Simulation summary

FePt2Ta (space group I4/mmm) / v2-sregTM / magnetic moment 2.24 μB/formula unit
K2Li3MnO4 (space group I41/acd) / r2SCAN+U / magnetic moment 0.00 μB/formula unit